DFT results

- interface of CdS$_{0.25}$Se$_{0.375}$Te$_{0.375}$ with MgS$_{0.0625}$Se$_{0.375}$Te$_{0.5625}$, strained to CdSe$_{0.75}$Te$_{0.25}$ (001): HSE06 with spin–orbit coupling band offset CBM(MgS$_{0.0625}$Se$_{0.375}$Te$_{0.5625}$) − CBM(CdS$_{0.25}$Se$_{0.375}$Te$_{0.375}$) 1.220 eV, band offset VBM(CdS$_{0.25}$Se$_{0.375}$Te$_{0.375}$) − VBM(MgS$_{0.0625}$Se$_{0.375}$Te$_{0.5625}$) 0.461 eV, calculated energy gap of CdS$_{0.25}$Se$_{0.375}$Te$_{0.375}$ 1.183 eV, calculated energy gap of MgS$_{0.0625}$Se$_{0.375}$Te$_{0.5625}$ 2.864 eV
- interface of Mg$_{0.1875}$Zn$_{0.8125}$O with ZnO, strained to Cd$_{0.0625}$Zn$_{0.9375}$O (0001): HSE06 with spin–orbit coupling band offset CBM(ZnO) − CBM(Mg$_{0.1875}$Zn$_{0.8125}$O) -0.265 eV, calculated energy gap of Mg$_{0.1875}$Zn$_{0.8125}$O 2.865 eV, calculated energy gap of ZnO 2.476 eV
- β-Ga2O3/β-Al0.75In0.25GaO3 on β-Al0.5In0.25Ga1.25O3(001): a dielectric-dependent hybrid with spin–orbit coupling band offset CBM(β-Al$_{0.75}$In$_{0.25}$GaO$_{3}$) − CBM(β-Ga$_{2}$O$_{3}$) 0.438 eV, calculated energy gap of β-Ga$_{2}$O$_{3}$ 4.972 eV, calculated energy gap of β-Al$_{0.75}$In$_{0.25}$GaO$_{3}$ 5.437 eV
- interface of Al$_{0.3125}$Ga$_{0.6875}$Sb with Al$_{0.125}$Ga$_{0.875}$Sb, strained to AlAs$_{0.375}$Sb$_{0.625}$ (001): HSE06 with spin–orbit coupling band offset CBM(Al$_{0.125}$Ga$_{0.875}$Sb) − CBM(Al$_{0.3125}$Ga$_{0.6875}$Sb) -0.072 eV, band offset VBM(Al$_{0.3125}$Ga$_{0.6875}$Sb) − VBM(Al$_{0.125}$Ga$_{0.875}$Sb) -0.086 eV, calculated energy gap of Al$_{0.3125}$Ga$_{0.6875}$Sb 0.955 eV, calculated energy gap of Al$_{0.125}$Ga$_{0.875}$Sb 0.797 eV
- interface of ZnTe with Hg$_{0.625}$Mg$_{0.375}$Se, strained to ZnTe (001): HSE06 with spin–orbit coupling band offset CBM(Hg$_{0.625}$Mg$_{0.375}$Se) − CBM(ZnTe) -1.633 eV, band offset VBM(ZnTe) − VBM(Hg$_{0.625}$Mg$_{0.375}$Se) 0.583 eV, calculated energy gap of ZnTe 1.989 eV, calculated energy gap of Hg$_{0.625}$Mg$_{0.375}$Se 0.939 eV
- interface of β-Al$_{0.5}$Ga$_{1.5}$O$_{3}$ with β-AlIn$_{0.5}$Ga$_{0.5}$O$_{3}$, strained to β-Ga$_{2}$O$_{3}$ ($\bar{2}$01): a dielectric-dependent hybrid with spin–orbit coupling band offset CBM(β-AlIn$_{0.5}$Ga$_{0.5}$O$_{3}$) − CBM(β-Al$_{0.5}$Ga$_{1.5}$O$_{3}$) -0.0440 eV, calculated energy gap of β-Al$_{0.5}$Ga$_{1.5}$O$_{3}$ 5.41 eV, calculated energy gap of β-AlIn$_{0.5}$Ga$_{0.5}$O$_{3}$ 5.13 eV
- interface of GaSb with In$_{0.8125}$Al$_{0.1875}$As, strained to GaSb (001): HSE06 with spin–orbit coupling band offset CBM(In$_{0.8125}$Al$_{0.1875}$As) − CBM(GaSb) -0.659 eV, band offset VBM(GaSb) − VBM(In$_{0.8125}$Al$_{0.1875}$As) 0.618 eV, calculated energy gap of GaSb 0.589 eV, calculated energy gap of In$_{0.8125}$Al$_{0.1875}$As 0.548 eV
- interface of Zn$_{0.25}$Cd$_{0.25}$Mg$_{0.5}$Te with CdTe, strained to CdTe (001): HSE06 with spin–orbit coupling band offset CBM(CdTe) − CBM(Zn$_{0.25}$Cd$_{0.25}$Mg$_{0.5}$Te) -0.548 eV, band offset VBM(Zn$_{0.25}$Cd$_{0.25}$Mg$_{0.5}$Te) − VBM(CdTe) -0.256 eV, calculated energy gap of Zn$_{0.25}$Cd$_{0.25}$Mg$_{0.5}$Te 2.071 eV, calculated energy gap of CdTe 1.266 eV